When Sr3SiO (Imma, no. 74) is calculated with PBEsol, the unit-cell volume (20 atoms) is 496.5 Å³ and the volume per atom is 24.83 Å³.